Computed values

Crystal & Symmetry & Functional & Net moment [μB/atom] \\
\hline
AgMn2Te4 & Fd-3m & DFT (r2SCAN) & 1.01 \\
Cs2GeI6 & Fm-3m & hybrid DFT (HSE06) & 0.00 \\